DFT results

We ran DFT-HSE06 on LiCd$_2$InSe$_4$ [I-42m] and found that its volume is 27.7 Å3/atom.
We ran the RPA on formation and cohesion (on r²SCAN's orbitals) on Ca2ScTaO6 [P21/c] and found that its atomisation energy per atom within the random phase approximation (RPA) is 6.47 eV per atom and its E$_f$ (RPA) is -3.49 eV per atom.
We ran DFT-r2SCAN on Co$_3$CrSe$_4$ [P-43m] and found that its absolute value of the nuclear quadrupole coupling constant of chromium is 5.89 MHz, its highest zero-field quadrupole resonance frequency of the Cr nuclei is 2.96 MHz, its selenium electric field gradient (V$_{zz}$) is 6.27 ×10²¹ V/m² and its η$_Q$(Se) is 0.23.
We ran DFT-r2SCAN on Mg2Zn2STe3 [Pm] and found that its lowest zone-center optical phonon frequency (negative if imaginary) is 42.40 cm^-1.